Calculated properties

Cs₃Cd(NO₃)I₄ (Pnma) by r²SCAN+rVV10 → cell volume V 1667 Å³, number of formula units Z 4, volume per atom 34.72 Å³
Bi₆Se₄S₂Te₃ (Cm) by rev-vdW-DF2 → cell volume 906.7 Å³, number of formula units Z 2
Ba₂SnO₄ (Fddd) by SG4 → unit cell volume (56 atoms) 1110 Å³, volume per atom 19.81 Å³
LuNbO4 (Cmc21) by LDA → volume of the conventional unit cell 306.8 Å³, number of formula units Z 4